With r²SCAN, we obtain for the scandium indium gallium oxide ScInGa₂O₆ [R3] a unit-cell volume (hexagonal axes) of 326.5 Å³, a number of formula units Z of 3 and a volume per atom of 10.88 Å³. Calculations on the yttrium copper telluride YCu₂Te₃ [C2/m] with r2SCAN+rVV10 yield a unit-cell volume (24 atoms) of 643.4 Å³ and a volume per atom of 26.81 Å³. With r2SCAN+rVV10, we obtain for C₁₁H₁₁F₅O₃S [P1̄] a unit-cell volume (Z = 2) of 579.7 Å³. With SevenNet-l3i5 (machine-learned potential), we obtain for intermetallic TaWMo₂ [F4̄3m] a unit-cell volume of 263.8 Å³, a number of formula units Z of 4 and a volume per atom of 16.49 Å³. With r²SCAN, we obtain for the scandium aluminum telluride Sc₆AlTe₂ [P6̄2m] a unit-cell volume of 206.0 Å³ and a number of atoms in the cell of 9. With GGA-PBE, we obtain for fcc calcium a unit-cell volume (4 atoms) of 168.9 Å³. With MACE-MPA-0 (machine-learned potential), we obtain for NbSiAs [P4/nmm] a unit-cell volume (Z = 2) of 98.64 Å³ and a volume per atom of 16.44 Å³. Calculations on intermetallic HfIrAu [Cmcm] with OFR2 yield a unit-cell volume (12 atoms) of 208.0 Å³. With r²SCAN, we obtain for BeSiP₂ [I4̄2d] a unit-cell volume of 267.2 Å³ and a number of formula units Z of 4. Calculations on the barium copper germanide BaCu₂Ge₂ [I4/mmm] with r²SCAN yield a unit-cell volume of 200.8 Å³ and a number of formula units Z of 2. Calculations on MgZn2O3 [P3m1] with GGA-PBEsol yield a unit-cell volume of 71.00 Å³ and a number of atoms in the cell of 6. Calculations on Mg3BeN2O [P4/mmm] with r²SCAN yield a unit-cell volume of 71.12 Å³ and a number of formula units Z of 1. With r²SCAN, we obtain for the manganese arsenide Mn₃As₂ [F4̄3m] a unit-cell volume (80 atoms) of 1657 Å³ and a volume per atom of 20.71 Å³. With r²SCAN, we obtain for Mn2Rh3Bi [P4/nmm] a unit-cell volume (Z = 2) of 187.7 Å³. With r²SCAN, we obtain for intermetallic RhPtAl₂ [Cmmm] a unit-cell volume (Z = 2) of 110.5 Å³. With optB86b-vdW, we obtain for FeB-type titanium monoboride a unit-cell volume of 84.32 Å³ and a number of formula units Z of 4.